| Formula | Symmetry | Method | Result |
|---|---|---|---|
| Cd1 Li2 Pb1 | Fm$\bar{3}$m | DFT (r2SCAN) | nearest neighbours (Li–Cd) 2.94 Å; nearest neighbours (Li–Pb) 2.94 Å |
| Y2InC | R-3m | DFT (r2SCAN) | nearest neighbours (Y–C) 2.49 Å; nearest neighbours (Y–In) 3.41 Å |
| K3 Mo1 O8 Sc3 | C2/m | r2SCAN+U | nearest neighbours (Mo–O) 2.04 Å; nearest neighbours (Sc–O) 2.12 Å; nearest neighbours (K–O) 2.71 Å |
| LaMgAgAl | F-43m | DFT (r2SCAN) | nearest neighbours (La–Ag) 3.12 Å; nearest neighbours (La–Al) 3.12 Å; nearest neighbours (Mg–Ag) 3.12 Å |
| Ho1 Pd2 Si1 | Pnma | DFT (r2SCAN) | nearest neighbours (Pd–Si) 2.47 Å; nearest neighbours (Ho–Pd) 2.95 Å |
| ordered K$_{0.5}$Na$_{0.5}$BH$_4$ | R$\bar{3}$m | DFT (r2SCAN) | nearest neighbours (B–H) 1.22 Å; nearest neighbours (Na–H) 2.40 Å; nearest neighbours (K–H) 2.75 Å |
| Cu2 Mn1 Si1 Te4 | I$\bar{4}$2m | r2SCAN+rVV10 | nearest neighbours (Cu–Te) 2.55 Å; nearest neighbours (Si–Te) 2.55 Å; nearest neighbours (Mn–Te) 2.73 Å |
| B2 Ge1 Nb2 Ru5 | P4/mbm | DFT (r2SCAN) | nearest neighbours (Ru–B) 2.17 Å; nearest neighbours (Ru–Ge) 2.56 Å; nearest neighbours (Nb–B) 2.62 Å |
| La1 Li6 Pd2 | P4/mmm | DFT (r2SCAN) | nearest neighbours (Li–Pd) 2.64 Å; nearest neighbours (Li–Li) 2.85 Å; nearest neighbours (La–Pd) 3.15 Å |
| Pd5 Sn3 Sr1 | Cmcm | DFT (r2SCAN) | nearest neighbours (Pd–Sn) 2.57 Å; nearest neighbours (Sr–Sn) 3.53 Å |
| Au1 La1 Sr1 Te3 | Cmcm | r2SCAN+rVV10 | nearest neighbours (Au–Te) 2.77 Å; nearest neighbours (La–Te) 3.21 Å; nearest neighbours (Sr–Te) 3.37 Å |
| As2 Pb2 Sr1 | R$\bar{3}$m | r2SCAN+rVV10 | nearest neighbours (Pb–As) 2.86 Å; nearest neighbours (Sr–As) 3.14 Å |